{"formula": "Al5Cu3NiPt", "sg": "Cm", "xc": "r2SCAN meta-GGA", "volume of the conventional unit cell (20 atoms) [Å³]": 276.8, "volume per atom [Å³]": 13.84}
{"formula": "SrTi2OF5", "sg": "I4mm", "xc": "r2SCAN meta-GGA", "cell volume (18 atoms) [Å³]": 238.1, "volume per atom [Å³]": 13.23}
{"formula": "B1 rubidium fluoride", "xc": "revPBE+D3", "cell volume V (Z = 4) [Å³]": 190.2}
{"formula": "Ba2O3Sr", "sg": "Immm", "xc": "DFT (PBEsol)", "unit cell volume [Å³]": 232.3, "number of formula units Z": 2}
{"formula": "Fe2Se4Sr", "sg": "I4/m", "xc": "r2SCAN meta-GGA", "remark": "doubtful", "volume of the conventional unit cell [Å³]": 346.3, "number of formula units Z": 2}
{"formula": "FPRb4", "sg": "P-6m2", "xc": "DFT (PBEsol)", "unit cell volume (Z = 1) [Å³]": 193.9}
{"formula": "SrCuN", "sg": "Pmmm", "xc": "r2SCAN meta-GGA", "cell volume (Z = 5) [Å³]": 260.6}
{"formula": "Cu2O5Sr2", "sg": "Pmma", "xc": "DFT (PBEsol)", "volume of the unit cell (18 atoms) [Å³]": 222.1}
{"formula": "AuBiIn2Sn", "sg": "P3m1", "xc": "BLYP", "cell volume [Å³]": 161.3, "number of atoms in the cell": 5, "volume per atom [Å³]": 32.25}
{"formula": "lanthanum lutetium oxide", "sg": "P3m1", "xc": "SevenNet-0 (machine-learned potential)", "volume of the conventional unit cell (Z = 1) [Å³]": 73.78}
{"formula": "CuS2Sc", "sg": "I-42d", "xc": "r2SCAN meta-GGA", "volume of the conventional unit cell (16 atoms) [Å³]": 334.5, "volume per atom [Å³]": 20.91}
{"formula": "NpO8Rb3Y3", "sg": "R-3m", "xc": "r2SCAN+U", "unit-cell volume (hexagonal axes) [Å³]": 831.6, "number of formula units Z": 3, "volume per atom [Å³]": 18.48}
{"formula": "Os3Si", "sg": "Fm-3m", "xc": "MS2", "cell volume V (16 atoms) [Å³]": 218.0}
{"formula": "HgTe4Zn3", "sg": "R3m", "xc": "MACE-MPA-0+D3(BJ) (machine-learned potential)", "unit cell volume (hexagonal axes) [Å³]": 724.3, "number of formula units Z": 3}
{"formula": "KP3Zn4", "sg": "R-3m", "xc": "r2SCAN meta-GGA", "unit cell volume (hexagonal axes) [Å³]": 477.8, "number of formula units Z": 3}
{"formula": "HgZn2Te3", "sg": "Cc", "xc": "r2SCAN+rVV10", "unit cell volume [Å³]": 724.3, "number of atoms in the cell": 24, "volume per atom [Å³]": 30.18}
{"formula": "Mo2O11Ta2", "sg": "R-3m", "xc": "r2SCAN+U", "volume of the conventional unit cell (hexagonal axes, 45 atoms) [Å³]": 710.1}
{"formula": "GeSnO4", "sg": "P63mc", "xc": "rigid-ion Morse (force field)", "cell volume [Å³]": 296.1, "number of formula units Z": 2}
{"formula": "NbPt3", "sg": "Fmmm", "xc": "r2SCAN meta-GGA", "unit cell volume [Å³]": 250.2, "number of formula units Z": 4}
{"formula": "PdSb3Ti2", "sg": "P-4m2", "xc": "r2SCAN+SOC", "unit cell volume (6 atoms) [Å³]": 121.9}
{"formula": "ZrI2Br", "sg": "C2/m", "xc": "HSE06 hybrid DFT", "unit-cell volume (Z = 4) [Å³]": 637.6, "volume per atom [Å³]": 39.85}
{"formula": "Co4HfSi4Zr", "sg": "Cmmm", "xc": "DFT (PBE)", "unit-cell volume (20 atoms) [Å³]": 271.1}
{"formula": "rock-salt CaTe", "sg": "Fm-3m", "xc": "DFT (PBEsol)", "unit-cell volume [Å³]": 249.1, "number of formula units Z": 4}
{"formula": "S3Sc2Y", "sg": "P-3m1", "xc": "r2SCAN meta-GGA", "cell volume V [Å³]": 113.0, "number of formula units Z": 1}
{"formula": "MoRh3Al2", "sg": "P4/mmm", "xc": "DFT (PBEsol)", "volume of the unit cell (Z = 1) [Å³]": 80.96, "volume per atom [Å³]": 13.49}
{"formula": "CaInMgSc", "sg": "F-43m", "xc": "DFT (PBEsol)", "cell volume (16 atoms) [Å³]": 392.4, "volume per atom [Å³]": 24.53}
{"formula": "WSSe", "sg": "P-3m1", "xc": "PBE+D3(BJ)", "unit cell volume [Å³]": 113.1, "number of atoms in the cell": 6}
{"formula": "Be5Hf", "sg": "P6/mmm", "xc": "DFT (PBEsol)", "unit cell volume [Å³]": 59.96, "number of formula units Z": 1}
{"formula": "AlBP2", "sg": "P-4m2", "xc": "SevenNet-0 (machine-learned potential)", "unit cell volume [Å³]": 63.34, "number of atoms in the cell": 4}
{"formula": "barium selenite", "sg": "P213", "xc": "DFT (PBE)", "volume of the conventional unit cell [Å³]": 400.8, "number of atoms in the cell": 20}
{"formula": "Ni3Sn-type InSc3", "xc": "DFT (PBEsol)", "volume of the unit cell (Z = 2) [Å³]": 178.5, "volume per atom [Å³]": 22.31}
{"formula": "O4TaTl3", "sg": "Imm2", "xc": "HSE06 hybrid DFT", "unit cell volume [Å³]": 363.2, "number of atoms in the cell": 16}